First-principles data

Compound  Space group  Case  Method  Remark  Result
Ti6Nb2Pd  P-1  -  r²SCAN  -  enthalpy of formation -0.09 eV atom⁻¹
Ho2CF2  P-3m1  -  HSE  4f levels left out  calculated direct band gap 2.13 eV
Li2PHSe4  Pmn21  -  r²SCAN  -  m_e* 0.74 m_e
CrMn2Na2O6  C2  -  r²SCAN+U  -  m_e* 6.00 m_e
InKP  C2/m  -  r²SCAN+rVV10  -  bulk modulus B 32 GPa
zinc molybdate (ZnMoO4)  P2/c  -  r²SCAN shifted to the HSE06 gap  -  n_∞ 2.38; ε_∞ 5.64; n at 589 nm 2.48; birefringence in the long-wavelength limit 0.197; Δn(589 nm) 0.229; Abbe number 17
IrNaK2H6  Fm-3m  (110) in-plane biaxial strain of -1.6%  GGA-PBEsol  -  minimum optical phonon frequency ω_min at the Γ point (imaginary modes negative) 124.4 cm^-1; orientationally averaged electronic relative permittivity ε_r,∞ 3.556; zero-frequency electronic refractive index (directional average) 1.886
NbTiO3N  P1  -  r²SCAN  -  ρ_calc 5.48 g/cm^3; cohesive energy 6.67 eV atom⁻¹
Ca6Se5S  C2/m  -  r²SCAN+rVV10 and r²SCAN  -  hole Fröhlich parameter α_h 1.67; hole polaron binding energy 60 meV; polaronic hole mass 1.0 m_e; mean longitudinal optical phonon energy 35 meV
Cd7HgTe8  F-43m  Te-on-Cd antisite, 24g (0.0, 0.25, 0.25)  r²SCAN+rVV10 with HSE06 band edges  further charges may be stable  ZPL position for electron capture by a center of charge +1 0.85 eV; Franck-Condon shift d_FC for capture of an electron by a center of charge +1 0.32 eV; mean energy of the phonons coupled to electron capture by a center of charge +1 14 meV; lower limit of the Huang-Rhys parameter for electron capture at q = +1 23.1; classical ΔE_b for nonradiative electron capture at charge +1 0.21 eV; PL peak position for radiative electron capture by the +1 charge state 0.53 eV
Ba4SbP  P4/mmm  -  r²SCAN+rVV10  -  volume-specific absorption cross-section σ_abs/V of a small sphere in H₂O (400–700 nm) 9.5 μm²/μm³; volume-specific absorption cross-section σ_abs/V of a small sphere in H₂O (700–1350 nm) 5.4 μm²/μm³
chalcopyrite silver aluminum selenide  -  Al vacancy, Δμ at the growth limit of lowest defect ΔH_f  r²SCAN with HSE06 band edges  -  defect formation energy ΔH_D,q (q = +2, E_F = E_V) 1.71 eV; defect formation energy ΔH_D,q (q = -2, E_F = E_V) 4.20 eV; defect formation energy ΔH_D,q (q = -3, E_F = E_V) 5.92 eV